{"compound": "SiGa", "space_group": "I-4m2", "method": "DFT (LDA)", "unit cell volume (4 atoms) [Å³]": 65.54}
{"compound": "La2Ni3ZnSi4", "space_group": "P-4m2", "method": "DFT (r2SCAN)", "unit cell volume (Z = 1) [Å³]": 166.6}
{"compound": "orthorhombic BaSnO₃", "space_group": "Imma", "method": "MACE-MPA-0 (machine-learned potential)", "unit cell volume (20 atoms) [Å³]": 293.0}
{"compound": "trigonal ZrTi₂Te₆", "space_group": "P3̄1m", "method": "vdW-DF3-opt2", "unit cell volume (9 atoms) [Å³]": 248.6}
{"compound": "orthorhombic PbCu₂TeSe₂", "space_group": "Cmc2₁", "method": "r²SCAN+rVV10", "unit cell volume (Z = 4) [Å³]": 613.9}
{"compound": "monoclinic Y₅PtTe₄", "space_group": "C2/m", "method": "r²SCAN+rVV10", "unit cell volume (Z = 2) [Å³]": 570.4}
{"compound": "FeN", "space_group": "I4/mmm", "method": "DFT (r2SCAN)", "unit cell volume [Å³]": 35.77, "number of atoms in the cell": 4}
{"compound": "trigonal ScCu₂InO₄", "space_group": "P3̄m1", "method": "LDA+U", "unit cell volume [Å³]": 102.5, "number of atoms in the cell": 8}
{"compound": "trigonal GaAl₂B₃N₆", "space_group": "P3m1", "method": "AM05", "unit cell volume (Z = 1) [Å³]": 99.64}
{"compound": "orthorhombic Ga₅P₂As₃", "space_group": "Imm2", "method": "MACE-MPA-0 (machine-learned potential)", "unit cell volume [Å³]": 449.1, "number of formula units Z": 2}
{"compound": "trigonal CoNi₃Mn₂", "space_group": "P3m1", "method": "MACE-MPA-0 (machine-learned potential)", "unit cell volume (Z = 1) [Å³]": 66.78, "volume per atom [Å³]": 11.13}
{"compound": "tetragonal CdSiP₂", "space_group": "I4̄2d", "method": "PBE+D3", "unit cell volume (16 atoms) [Å³]": 334.2}
{"compound": "monoclinic NaAsS₂", "space_group": "P2₁/c", "method": "DFT (r2SCAN)", "unit cell volume [Å³]": 380.5, "number of atoms in the cell": 16}
{"compound": "orthorhombic SnHfGe₂", "space_group": "Pmc2₁", "method": "DFT-PBEsol", "unit cell volume (Z = 2) [Å³]": 186.6}
{"compound": "wurtzite BN", "method": "DFT (LDA)", "unit cell volume [Å³]": 23.03, "number of formula units Z": 2, "volume per atom [Å³]": 5.758}
{"compound": "tetragonal Cd₁₂Ge₁₇B₈O₅₈", "space_group": "P4̄", "method": "revPBE+D3", "unit cell volume [Å³]": 1076, "number of formula units Z": 1, "volume per atom [Å³]": 11.33}